{"formula": "rhombohedral V2GaN", "sg": "R3m", "xc": "DFT-r2SCAN", "E_f [eV atom⁻¹]": -0.85}
{"formula": "cubic SrB6", "sg": "Pm-3m", "xc": "PBEsol+D3(BJ)", "remark": "doubtful: it includes the strain energy of another functional's geometry", "E_f [eV atom⁻¹]": -0.46, "measured": "formation enthalpy -50.4 kcal/mol (298 K)"}
{"formula": "triclinic Mg6Ni", "sg": "P-1", "xc": "DFT-r2SCAN", "E_f [eV atom⁻¹]": -0.02}
{"formula": "orthorhombic Sr2SnS5", "sg": "P21212", "xc": "DFT-r2SCAN", "E_f [eV atom⁻¹]": -1.46}
{"formula": "tetragonal SrAl4", "sg": "I4/mmm", "xc": "PET-OMAD-S (machine-learned potential)", "E_f [eV atom⁻¹]": -0.21}
{"formula": "orthorhombic Sc2TaRu3", "sg": "Cmmm", "xc": "DFT-r2SCAN", "E_f [eV atom⁻¹]": -0.69}
{"formula": "tetragonal CaZrSb", "sg": "I4/mmm", "xc": "r2SCAN+rVV10", "E_f [eV atom⁻¹]": -0.88}
{"formula": "ilmenite ZnSnO3", "xc": "DFT-r2SCAN", "E_f [eV atom⁻¹]": -1.72}
{"formula": "ZnTi6N4", "sg": "Cmcm", "xc": "DFT-r2SCAN", "E_f [eV atom⁻¹]": -1.53}
{"formula": "monoclinic KGaGeS4", "sg": "P21", "xc": "DFT-r2SCAN", "E_f [eV atom⁻¹]": -0.92}
{"formula": "monoclinic Sr4Pd2In3", "sg": "C2/m", "xc": "DFT-r2SCAN", "E_f [eV atom⁻¹]": -0.57}
{"formula": "tetragonal KAg2SbS4", "sg": "I-42m", "xc": "r2SCAN+rVV10, corrected for spin-orbit coupling", "E_f [eV atom⁻¹]": -0.48}
{"formula": "monoclinic Lu3Cu2AgO6", "sg": "C2/m", "xc": "DFT-PBEsol", "E_f [eV atom⁻¹]": -2.33}
{"formula": "Ga2TiO4Se", "sg": "P1", "xc": "r2SCAN+U+rVV10", "E_f [eV atom⁻¹]": -2.24}
{"formula": "Ca2CeHfP4", "sg": "P2/m", "xc": "DFT-r2SCAN", "E_f [eV atom⁻¹]": -1.47}
{"formula": "tetragonal Sr3CaGa2", "sg": "P4/mmm", "xc": "WC", "E_f [eV atom⁻¹]": -0.32}